Simulation summary

compound & space group & functional & colour CIELAB (L*) & colour CIELAB (a*) & colour CIELAB (b*) & colour CIELAB (C*) \\
\hline
ordered LaRh2Ge1.5Si0.5 & P-4m2 & DFT-r2SCAN & 73 & 3 & 1 & 3 \\